Calculated properties

r²SCAN run on WCrO6 in Cmmm finished: unit cell volume = 666.5 Å³, number of atoms in the cell = 48, volume per atom = 13.88 Å³
PBEsol run on MnAu4Ag in P4/mmm (remark: not the ground state) finished: conventional cell volume = 99.50 Å³, number of atoms in the cell = 6, volume per atom = 16.58 Å³